Task: estimate the DFT-PBEsol result for tetragonal Cs3ZnCl5 (space group I4/mcm).
Answer: unit cell volume 1196 Å³ and number of atoms in the cell 36

Q: What does DFT-PBEsol give for NbP2 (space group C2/m)?
A: The unit cell volume is 187.2 Å³, the number of formula units Z is 4 and the volume per atom is 15.60 Å³.

Q: What does DFT (r2SCAN) give for tetragonal CaScZn2 (space group P4/mmm)?
A: The unit cell volume is 84.44 Å³ and the number of atoms in the cell is 4.

Q: What does DFT (r2SCAN) give for monoclinic CaBiGaO5 (space group C2/c)?
A: The unit cell volume (32 atoms) is 438.7 Å³ and the volume per atom is 13.71 Å³.

Q: What does DFT (r2SCAN) give for trigonal Fe2Rh (space group P-3m1)?
A: The unit cell volume (Z = 2) is 77.28 Å³ and the volume per atom is 12.88 Å³.

Task: estimate the DFT (r2SCAN) result for tetragonal AcRu2Ga2B (space group P4/mmm).
Answer: unit cell volume (6 atoms) 103.6 Å³

Task: estimate the MACE-MPA-0 (machine-learned potential) result for BaCaMg2O4 (space group P4/mmm).
Answer: unit cell volume 116.5 Å³ and number of formula units Z 1

Q: What does SevenNet-0 (machine-learned potential) give for orthorhombic BaSnSeTe (space group Pmm2)?
A: The unit cell volume (4 atoms) is 156.1 Å³ and the volume per atom is 39.03 Å³.